Computed values

At the r2SCAN+U level, tetragonal MnGaTaO6 in P4_2nm (at 600 K) shows a phonon frequency below which 50% of the heat is carried of 67 cm⁻¹ and a phonon frequency below which 90% of the heat is carried of 246 cm⁻¹.
At the r2SCAN+rVV10 with HSE06 band edges level, a N-for-O substitution (NO) in stibioclaudetite (SbAsO3) (site 4e at 0.35 0.64 0.45) (remark: further charges may be stable) shows a charge-state transition level (+3/+1) referenced to the VBM of 0.46 eV, a charge-state transition level (+3/+1) under the CBM of 4.04 eV, a charge-state transition level (+1/0) under the CBM of 3.92 eV, a charge-state transition level (0/−1) referenced to the VBM of 1.30 eV and a charge-state transition level (0/−1) under the CBM of 3.20 eV.
At the r2SCAN+rVV10 level, monoclinic Sr2SnGeTe4 in P2/m shows a single-crystal elastic constant C44 of 39.7 GPa, a single-crystal elastic constant C55 of 39.6 GPa, a single-crystal elastic constant C66 of 27.3 GPa, a single-crystal elastic constant C15 of -16.9 GPa, a single-crystal elastic constant C25 of 17.1 GPa and a single-crystal elastic constant C35 of 0.0 GPa.
At the r2SCAN+rVV10 level, LiBaSb in P63/mmc shows an energy above the hull (EAH) of 0.0 meV atom⁻¹, a cohesive energy per atom of 3.36 eV per atom, a crystal density of 4.66 g/cc and a formation energy per atom including spin-orbit coupling of -1.149 eV per atom.
At the DFT (r2SCAN) level, hexagonal Hf3Zr3FeSn2 in P-62m shows a N(EF) including spin-orbit coupling of 0.76 per eV per atom.
According to r2SCAN+U, monoclinic CeTiO3Cl in C2/m has an electron effective mass mn* (density of states) of 7.9 mₑ, an effective density of states for electrons at T = 300 K of 5.6e+20 per cm³, a gap to the next-higher conduction band in the same spin channel of 0.20 eV, an energy separation to the opposite-spin conduction band minimum of 0.03 eV, a hole density-of-states effective mass of 26 mₑ and an effective valence band density of states (300 K) of 3.3e+21 per cm³.
At the hybrid DFT (HSE06) level, the (100) surface of RuSe2 in Pa-3 (ending in Se over Ru, from the bulk band edges) shows a CBM depth below vacuum of 4.58 eV.
At the r2SCAN+rVV10 with HSE06 band edges level, P-3m1 Pr2O2S(0001) on Pm-3m BaSnO3(100) (remark: 4f levels left out) shows a valence-band offset (Pr2O2S minus BaSnO3) of 1.32 eV and a conduction-band offset (Pr2O2S minus BaSnO3) of 2.62 eV.
According to DFT (r2SCAN), orthorhombic CdB2O4 in Cccm (+0.8% uniaxial strain along [100]) has a lowest optical-branch frequency at the BZ center (negative for an imaginary mode) of 47.72 cm⁻¹, an average ε∞ of 3.257 and a static refractive index n(0) averaged over directions of 1.805.
At the r2SCAN+rVV10 level, non-crystalline 20.4Ga2O3·20.4In2O3·40.8SnO2·18.3ZnO (remark: a learned potential made the glass; this method failed its lab check; its conductivities tend to be low) shows an Allen-Feldman thermal conductivity at 300 K of 0.816 W/m-K and a thermal diffusivity D at T = 300 K of 0.319 mm²/s.
According to DFT (r2SCAN), monoclinic Y6C2S in C2/m has a resistivity × MFP, worst axis of 126 ×10⁻¹⁶ Ω m².
At the DFT (r2SCAN) level, the (100) Heusler Pd2TiAl surface in Fm-3m (terminated by half a layer of Pd over TiAl) shows a surface energy σ of 2.09 J/m².
At the hybrid DFT (HSE06) level, the (021) triclinic AgZn3InS5 surface in P1 (terminated by AgZn3InS5 over S, from the bulk band edges) shows a VBM depth below vacuum of 6.60 eV.
According to r2SCAN+rVV10, C6H4ClNO3 in P21/c has a nearest-neighbour H–O distance of 1.00 Å, a nearest-neighbour H–N distance of 1.03 Å, a nearest-neighbour C–H distance of 1.08 Å, a nearest-neighbour C–O distance of 1.22 Å, a dNN(C–C) of 1.36 Å and a nearest-neighbour C–Cl distance of 1.72 Å.
According to DFT (r2SCAN), orthorhombic SrCu3O4 in Cmmm (at 600 K) has a phonon frequency below which 50% of the heat is carried of 75 cm⁻¹ and a phonon frequency below which 90% of the heat is carried of 257 cm⁻¹.
At the r2SCAN+rVV10 shifted to the HSE06 gap level, orthorhombic K2HgSnTe2Se2 in Fmm2 shows a theoretical absorption onset relative to the band gap of 0.24 eV, an energy at which direct absorption first reaches 10 per micrometre of 2.51 eV, a direct contribution to the absorption coefficient at 589 nm of 6.1 per μm and a maximum theoretical PV efficiency for a 0.5-micrometer-thick absorber (direct absorption only) of 23.6 %.